DFT results

We ran HSE06 hybrid DFT on cesium potassium uranium sulfide (CsKUS₃) (C2/c, No. 15) and found that its calculated band gap is 2.54 eV.
When Ru₈Ag intermetallic (I4/mmm, No. 139) is calculated with DFT (PBEsol), the mass density is 12.34 g/cm3, the average nearest-neighbor distance is 2.587 Å, the length of lattice vector a is 8.073 Å, the c is 3.785 Å and the mean Ru-site bond distance (CN = 12) is 2.680 Å.
When bcc elemental silver is calculated with OFR2, the calculated band gap is 0.00 eV. Experiment gives Ag (Fm-3m) a band gap of 0 eV (a metal, no gap).
When zinc beryllium telluride (ZnBeTe₂) (Pmn2₁, No. 31) is calculated with r2SCAN meta-GGA, the refractive index for light polarized along the a axis is 2.702, the refractive index for light polarized along the b axis is 2.737 and the refractive index for light polarized along the c axis is 2.708.
When protactinium phosphide (Pa₃P₄) (I4̄3d, No. 220) is calculated with r2SCAN meta-GGA, the Re ε_r at 633 nm wavelength is 17 and the imaginary part of the dielectric constant at a wavelength of 633 nm is 14.
When ordered GaTe₀.₂₅S₀.₇₅ (P3m1, No. 156) is calculated with rVV10, the lowest q = 0 optical phonon frequency ν_opt (minus sign if imaginary) is 20.13 1/cm.
We ran r2SCAN meta-GGA on barium cerium cobalt nitride (BaCe₂CoN₄) (Cmcm, No. 63) and found that its average electron effective mass is 11.00 m_0.
We ran r2SCAN meta-GGA on thallium vanadium fluoride (Tl₂VF₆) (Fm3̄m, No. 225) (-0.8% axial strain in the [111] direction) (remark: doubtful: the cells may be in different spin or electronic states, so their differences needn't come from the stated change; without LO-TO splitting) and found that its top zone-centre optical mode is 594 1/cm.